First-principles data

Si0.8Er0.2O1.9 gate dielectric on GaN by r²SCAN with hybrid band edges (remark: a learned potential made the glass; this method failed a lab check: barrier for electrons; 4f levels left out) => electron tunneling barrier 3.54 eV
Li1 Na1 Te1 (#62) by r²SCAN+rVV10 => bulk modulus K 27 GPa
C4 Zn1 Zr8 (#87) by r2SCAN => shear modulus μ 45.0 GPa, Young's modulus (Y) 120 GPa, negative ratio of transverse to axial strain 0.34, theoretical density 6.27 g/cc, hydrostatic bulk modulus 123 GPa, universal anisotropy 11
Si2 Ti5 Zn1 (#139) by PBEsol+DMFT => largest long-lived d-shell local moment in the paramagnetic state 0.258 μ_B, largest unscreened (instantaneous) d-shell local moment 1.707 μ_B, ratio of the quasiparticle effective mass to the band mass 1.231
Au1 In2 Mg5 (#55) by r2SCAN => hyperbolic bandwidth 0.00 eV, ⟨ε2^inter⟩ (800–2500 nm) 68
F6 O4 Sr1 Zr3 (#225) by r2SCAN => asymmetry parameter of the electric field gradient at O 0.00, absolute value of eQV_zz/h at the oxygen nucleus 0.147 MHz, frequency of the uppermost O NQR line 0.044 MHz, EFG Vzz (F) 8.20 ×10²¹ V/m², asymmetry parameter of the electric field gradient at F 0.04
B2 O6 Tl2 Zr1 (#166) by HSE06 => calculated minimum direct band gap 4.78 eV, bandgap calculated with spin–orbit coupling (SOC) 4.52 eV, calculated minimum vertical band gap in the presence of SOC 4.61 eV
Cu1 Mo3 N1 Pt1 (#198) by r2SCAN => absolute value of eQV_zz/h at the copper nucleus 9.47 MHz, frequency of the uppermost Cu NQR line 4.74 MHz, EFG Vzz (N) 0.38 ×10²¹ V/m², asymmetry parameter of the electric field gradient at N 0.00, absolute value of eQV_zz/h at the nitrogen nucleus 0.188 MHz, frequency of the uppermost N NQR line 0.141 MHz
(101)-oriented Cl12 Cs4 Sb1 Tl1 surface (#141), a half layer of Cs2Cl2 termination above TlCl4 by r²SCAN+rVV10 => specific surface energy 0.31 J m⁻²
Mg1 Ru6 Si5 (#71) by r2SCAN => ΔEf -0.63 eV per atom
InAl5N6 (P3m1), -2% biaxial strain in the (0001) plane by PBEsol => effective mass of electrons 0.39 m0
Co1 Ni4 Zr1 (#216) by r²SCAN with spin–orbit coupling => net spin magnetization 0.41 T